Calculated properties

Calculations on In4BNP4 (space group R3m) with PET-OMat-S (machine-learned potential) yield a unit-cell volume (hexagonal axes, Z = 3) of 635.7 Å³. Calculations on CuFe2Se4 (space group No. 227) with SevenNet-l3i5 (machine-learned potential) yield a unit-cell volume (56 atoms) of 1032 Å³. With DFT (r2SCAN), we obtain for Sr3Cu2Zn2Sb4 (space group No. 164) a unit-cell volume (Z = 1) of 292.6 Å³. With DFT (PBEsol), we obtain for PtH4 (space group No. 109) a unit-cell volume (Z = 4) of 154.7 Å³. Calculations on BiBr3 (space group C2/m) with r²SCAN+D4 yield a unit-cell volume of 579.5 Å³, a number of atoms in the cell of 16 and a volume per atom of 36.22 Å³. With HISS, we obtain for AgCuIn2Se4 (space group No. 82) a unit-cell volume of 417.9 Å³, a number of atoms in the cell of 16 and a volume per atom of 26.12 Å³. Calculations on ZrSe2Cl12 (space group No. 43) with r²SCAN+rVV10 yield a unit-cell volume of 3167 Å³ and a number of formula units Z of 8. Calculations on CuSc3O5 (space group No. 156) with DFT (r2SCAN) yield a unit-cell volume (Z = 8) of 909.4 Å³. Calculations on double perovskite Ba2MgWO6 (space group Fm-3m) with DFT (PBEsol) yield a unit-cell volume (Z = 4) of 526.0 Å³. Calculations on CrTiNbN3 (space group No. 156) with PET-OMat-S (machine-learned potential) yield a unit-cell volume (Z = 1) of 58.71 Å³ and a volume per atom of 9.786 Å³. With PBE+D3, we obtain for L12 Cu3Au a unit-cell volume (4 atoms) of 51.44 Å³. Calculations on CaCu2In (space group No. 51) with DFT (r2SCAN) yield a unit-cell volume of 152.6 Å³ and a number of formula units Z of 2. Calculations on NaBa3NbO6 (space group R-3c) with DFT (r2SCAN) yield a unit-cell volume (hexagonal axes, Z = 6) of 1094 Å³. With PET-OMat-S (machine-learned potential), we obtain for SbInF6 (space group No. 148) a unit-cell volume (hexagonal axes, 24 atoms) of 441.0 Å³ and a volume per atom of 18.38 Å³. With DFT (PBEsol), we obtain for Ta2W3Nb2 (space group R-3m) a unit-cell volume (hexagonal axes, Z = 3) of 348.5 Å³. Calculations on Sr2ZnAs2 (space group Ibam) with DFT (r2SCAN) yield a unit-cell volume (20 atoms) of 538.8 Å³.